Simulation summary

According to r²SCAN, hexagonal palladium arsenide PdAs (space group P63/mmc) has a unit cell volume (4 atoms) of 69.72 Å³.

At the vdW-DF2 level, monoclinic ordered Ba2Si0.5Ge0.5S2Se2 (space group Pm) shows a unit cell volume of 442.7 Å³ and a number of atoms in the cell of 14.